GaHfNi2 (space group Immm) | DFT (PBEsol) | unit-cell edge length a 4.249 Å | unit cell dimension b 4.245 Å | lattice constant c 5.994 Å | crystal density 11.23 g/cm³ | mean nearest-neighbor separation 2.597 Å | average distance between Hf and its 8 nearest neighbours 2.599 Å